Calculated properties

Crystal  Symmetry  Method  Unit cell volume (hexagonal axes, Z = 3) [Å³]
BaIrNiAu  R3m  MACE-MPA-0 (machine-learned potential)  284.2